DFT results

tetragonal InNZr3 [P4/mbm]
functional: r²SCAN
resistivity times mean free path along worst axis: 30.6 ×10⁻¹⁶ Ω m²

rhombohedral GeSe3Te4Y8 [R-3m]
functional: r2SCAN+rVV10
resistivity times mean free path along worst axis: 43.1 ×10⁻¹⁶ Ω m²

Hf4VFe5 [P4/mmm]
functional: r²SCAN
resistivity times mean free path along worst axis: 39.7 ×10⁻¹⁶ Ω m²
spin polarisation of current: 28 %

tetragonal Hf5NbRh4 [P4/mmm]
functional: r²SCAN
resistivity times mean free path along worst axis: 42.0 ×10⁻¹⁶ Ω m²